Ba2Au6AlGe [Immm] by DFT (r2SCAN) → unscreened Drude plasma frequency ħω_p 4.29 eV, smallest principal Drude plasma energy ħω_p 4.20 eV, ħω of the lowest plasmon 10.22 eV, quasi-static Q_LSPR (−ε1/ε2) at 633 nm 0.43, solar absorptance of an opaque sample 41 %, luminous transmittance of a 10 nm thick film 41 %
C2 In1 Sc4 Si1 [P-6m2, #187] by DFT (r2SCAN) → unscreened Drude plasma frequency ħω_p 4.40 eV, smallest principal Drude plasma energy ħω_p 0.28 eV, ħω of the lowest plasmon 12.87 eV, quasi-static Q_LSPR (−ε1/ε2) at 633 nm 0.23, solar absorptance of an opaque sample 46 %
Sr-Cu-Zn compound Sr3Cu2Zn4 [C2/m, #12] by DFT (r2SCAN) → unscreened Drude plasma frequency ħω_p 3.87 eV, smallest principal Drude plasma energy ħω_p 2.68 eV, ħω of the lowest plasmon 10.34 eV, quasi-static Q_LSPR (−ε1/ε2) at 633 nm 0.95, solar absorptance of an opaque sample 31 %, luminous transmittance of a 10 nm thick film 38 %
Ba-Ca-Cu-Ga compound BaCaCu2Ga2 [P-3m1, #164] by DFT (r2SCAN) → unscreened Drude plasma frequency ħω_p 4.51 eV, smallest principal Drude plasma energy ħω_p 2.14 eV, ħω of the lowest plasmon 10.74 eV, quasi-static Q_LSPR (−ε1/ε2) at 633 nm 0.63, solar absorptance of an opaque sample 35 %, luminous transmittance of a 10 nm thick film 36 %
VCr2B2 [P4/mbm] by DFT (r2SCAN) → unscreened Drude plasma frequency ħω_p 4.26 eV, smallest principal Drude plasma energy ħω_p 4.13 eV, solar absorptance of an opaque sample 42 %, luminous transmittance of a 10 nm thick film 18 %, hyperbolic window width 0.00 eV, mean ε2 over 800–2500 nm (interband only, no Drude term) 38
Pd3Cu2Au4 [C2/m] by DFT (r2SCAN) → unscreened Drude plasma frequency ħω_p 6.00 eV, smallest principal Drude plasma energy ħω_p 5.22 eV, quasi-static Q_LSPR (−ε1/ε2) at 633 nm 0.50, solar absorptance of an opaque sample 34 %, luminous transmittance of a 10 nm thick film 29 %, hyperbolic window width 0.00 eV
PdAsTe4 [P2/m] by r2SCAN+rVV10 → unscreened Drude plasma frequency ħω_p 3.45 eV, smallest principal Drude plasma energy ħω_p 3.18 eV, ħω of the lowest plasmon 17.86 eV, quasi-static Q_LSPR (−ε1/ε2) at 633 nm 0.05, solar absorptance of an opaque sample 41 %, luminous transmittance of a 10 nm thick film 20 %
Ge1 La1 Ni1 Si1 [Cmcm, #63] by DFT (r2SCAN) → unscreened Drude plasma frequency ħω_p 4.32 eV, smallest principal Drude plasma energy ħω_p 3.54 eV, ħω of the lowest plasmon 15.30 eV, solar absorptance of an opaque sample 47 %, luminous transmittance of a 10 nm thick film 28 %, hyperbolic window width 0.00 eV